Calculated properties

## YCrAl11 (space group C2/m, no. 12)
r²SCAN results
electrons per atom (filled shells, Y 4d): 2.2
band centre from the Fermi level (filled shells, Y 4d): -2.56 eV
electrons per atom (filled shells, Cr 3d): 5.5
band centre from the Fermi level (filled shells, Cr 3d): -1.92 eV
electrons per atom (filled shells, Al 3p): 2.1
band centre from the Fermi level (filled shells, Al 3p): -4.25 eV

## SrSn3O4 (space group P-62c)
r²SCAN results
energy above hull: 72 meV/atom
cohesive energy: 4.70 eV/atom
density: 5.80 g/cm³
formation energy with spin-orbit coupling: -1.822 eV/atom

## FeNiCo2Ge8 (space group Immm)
PBEsol results
transverse speed of sound in a polycrystal: 2.674 km/s
elastic Debye temperature: 350.6 K

## PbSbTeSeI (space group R-3m, no. 166)
r2SCAN+rVV10 results
bulk modulus: 27 GPa

## HNiTe2 (space group Pmn2_1, no. 31)
vdW-DF-cx results
calculated band gap: 0.00 eV

## TlHgO (space group C2/m, no. 12)
HSE06 results
calculated least direct gap: 1.65 eV
calculated band gap with spin-orbit coupling: 0.94 eV
calculated least direct gap with spin-orbit coupling: 1.62 eV

## In5AlP2As4 (space group P3m1), Ti substituting for In (site 2 of 5), 5% Ti
r2SCAN+D3(BJ) results
net spin moment of the cell: 1 μB
largest spin moment on one atom: 0.807 μB

## Hf3ZrO8 (space group P-1, no. 2), Al replacing Zr, at the defect's most favorable μ limit
r2SCAN with HSE06 band edges results
formation energy with Fermi level at valence band top (charge +1): 2.04 eV
formation energy with Fermi level at valence band top (charge 0): 2.62 eV
formation energy with Fermi level at valence band top (charge -1): 3.81 eV

## film of Cu3Sn(100) on Be2C(111)
r2SCAN+rVV10 results
remark: this method failed a lab check: work of separation
work of separation: 0.875 J/m²

## Mg3La3CoPd2 (space group P-62m, no. 189)
PET-OMat-S (machine-learned potential) results
remark: without LO-TO splitting
highest zone-center phonon frequency: 252 cm-1

## Rb2SeCl6 (space group Fm-3m, no. 225), mobile holes (h⁺)
r2SCAN + SOC results
Seebeck coefficient at 900 K (doping 1e+18 per cm³): 782 μV/K
Seebeck coefficient at 900 K (doping 1e+19 per cm³): 584 μV/K
Seebeck coefficient at 900 K (doping 1e+20 per cm³): 385 μV/K
Seebeck coefficient at 900 K (doping 1e+21 per cm³): 181 μV/K

## PrRhGe3 (space group I4mm)
r²SCAN results
interband ε2 (3 eV): 20
interband ε2 (5 eV): 9.8

## TiTaCrRh (space group P4mm, no. 99)
r²SCAN results
states at the Fermi level: 0.38 per eV per atom

## HfIn2Ga (space group I-4m2, no. 119)
PBEsol results
remark: without LO-TO splitting
highest zone-center phonon frequency: 175 cm-1

## TiCu4 (space group I4/m, no. 87), (100) face, 8.7 Å thin film
EAM (force field) results
surface energy: 1.76 J/m2

## Rb3Mg2I2Br5 (space group I4/mmm)
r2SCAN+rVV10 results
mean Bader charge (Rb): 0.85 e
mean Bader charge (Mg): 1.72 e
mean Bader charge (I): -0.82 e
mean Bader charge (Br): -0.87 e